When La3TiP5 (P63/mcm) is calculated with r²SCAN, the incompressibility is 79 GPa.
When C3H6IN3S2 (C2/c) is calculated with r2SCAN+rVV10, the H–N nearest-neighbor distance is 1.02 Å, the C–H nearest-neighbor distance is 1.09 Å, the C–N nearest-neighbor distance is 1.32 Å, the C–S nearest-neighbor distance is 1.75 Å and the H–I nearest-neighbor distance is 2.57 Å.
When triclinic Lu<sub>3</sub>CuO<sub>6</sub> (P-1, triclinic) is calculated with r²SCAN, the incompressibility is 168 GPa.
We ran r²SCAN on tetragonal Fe<sub>2</sub>CoZnN (P4/mmm, tetragonal) and found that its bulk modulus (K) is 190 GPa.
We ran rev-vdW-DF2 on trigonal ordered Ti<sub>0.8</sub>Zr<sub>0.2</sub>Se<sub>2</sub> (P-3m1, trigonal) (+2.25% shear, axes [1-100] and [11-20]) and found that its N(E) within ~0.4 eV of E<sub>F</sub> is 0.379 states/eV per atom, its E<sub>strain</sub> is 1.621 meV/atom and its shear stress τ is 1.017 GPa.
When hexagonal Ca<sub>3</sub>As<sub>2</sub>P (P-62m, hexagonal) (under uniaxial strain of -0.75% in the [0001] direction) is calculated with r²SCAN, the lowest ω<sub>opt</sub>(Γ) (< 0 if imaginary) is 93.43 cm^-1.
When CuCrSe2 (R3m) is calculated with HSE, the ΔH<sub>f</sub> is -0.65 eV atom⁻¹.
We ran r²SCAN on cubic FeCoIrGa (F-43m, cubic) and found that its Fermi-level density of states g(E<sub>F</sub>) in the presence of SOC is 0.18 per eV per atom.
When trigonal PdIr<sub>2</sub>F<sub>9</sub> (P321, trigonal) is calculated with r²SCAN (remark: may be too low, without LO-TO splitting), the ω<sub>max</sub> is 600 cm^-1.
We ran r2SCAN+U and HSE06 on monoclinic CuFeAlO<sub>4</sub> (P2<sub>1</sub>, monoclinic) and found that its square of the largest thickness-shear coupling factor k is 0.2 %, its maximum e<sub>31</sub>,f is 0.20 C/m2 and its maximum piezoelectric energy-harvesting figure of merit (FOM) is 0.4 GPa.
We ran r²SCAN on orthorhombic EuYbPd<sub>2</sub>Pb<sub>4</sub> (Amm2, orthorhombic) and found that its Eu-site V<sub>zz</sub> is -6.18 ×10²¹ V/m², its η<sub>Q</sub>(Eu) is 0.49, its magnitude of C<sub>Q</sub>(Eu) is 135 MHz and its position of the highest-frequency peak in the europium NQR spectrum is 38.8 MHz.
We ran PBEsol+DMFT on the (100) surface of PdNi4 (C2/m) (7.2 Å film) and found that its largest persistent d-electron local moment in the paramagnet is 0.790 μB, its largest instantaneous d-shell magnetic moment is 1.044 μB and its quasiparticle mass renormalisation is 3.311.
We ran r2SCAN shifted to the HSE06 gap on monoclinic KPuO(AsO<sub>4</sub>) (C2/c, monoclinic) and found that its refractive index in the long-wavelength limit is 1.84, its high-frequency dielectric constant is 3.38, its refractive index n (λ = 589 nm) is 1.90, its zero-frequency electronic birefringence Δn(0) is 0.306, its birefringence value (Δn) at λ = 589 nm is 0.410 and its V<sub>d</sub> is 13.
When O vacancy in Bi4Ta2O11 (P-1) (site 2i at 0.48 0.45 0.69, in the growth that favours it most) is calculated with r2SCAN with HSE06 band edges (remark: further charges may be stable), the defect formation energy with E<sub>F</sub> halfway between the VBM and CBM is 0.61 eV.
We ran r²SCAN on CsMn(SeO4)2 (C2/m) and found that its Cs-site V<sub>zz</sub> is -5.44 ×10²¹ V/m², its η<sub>Q</sub>(Cs) is 0.26, its magnitude of C<sub>Q</sub>(Cs) is 0.451 MHz, its position of the highest-frequency peak in the cesium NQR spectrum is 0.096 MHz, its Mn-site V<sub>zz</sub> is -5.66 ×10²¹ V/m² and its η<sub>Q</sub>(Mn) is 0.29.
We ran HSE06+SOC on n-type conduction in tetragonal thorium oxyselenide (ThOSe) (P4/nmm, tetragonal) and found that its Seebeck coefficient S at T = 300 K and doping concentration 1e+18 cm⁻³ is -394 μV K⁻¹, its Seebeck coefficient S at T = 300 K and doping concentration 1e+19 cm⁻³ is -204 μV K⁻¹ and its Seebeck coefficient S at T = 300 K and doping concentration 1e+20 cm⁻³ is -62 μV K⁻¹.